Simulation summary

When Ag2ZnO2 in I4/mmm, #139 is calculated with HSEsol, the net moment is 0.00 μB/atom.

We ran HSEsol on Cs2KMoBrF5 in I4mm and found that its net moment is 0.30 μB/atom.

We ran r2SCAN meta-GGA on Ba2ScZrO6 in Fm-3m and found that its net moment is 0.10 μB/atom.

We ran HSE06 hybrid DFT on MnCu5 in Cmmm, #65 and found that its net moment is 0.75 μB/atom.

When Mg3VO4 in P2/c, #13 is calculated with r²SCAN+U, the net moment is 0.00 μB/atom.

We ran HSE06 hybrid DFT on FePt2Pd in Pmmm, #47 and found that its net moment is 1.13 μB/atom.

We ran r2SCAN meta-GGA on Tl3Cr2HfS6 in C2/m, #12 and found that its net moment is 0.53 μB/atom.

When BiSbS3 in Pnma, #62 is calculated with HSE06+D3, the net moment is 0.00 μB/atom.

We ran r2SCAN meta-GGA on SrCa3Ru2O8 in Iba2 and found that its net moment is 0.29 μB/atom.

When AgCr3O8 in C2/m is calculated with r²SCAN+U, the net moment is 0.00 μB/atom.

We ran r2SCAN meta-GGA on KTcF6 in P312, #149 and found that its net moment is 0.25 μB/atom.

We ran r²SCANh on Ti8O13 in R-3, #148 and found that its net moment is 0.00 μB/atom.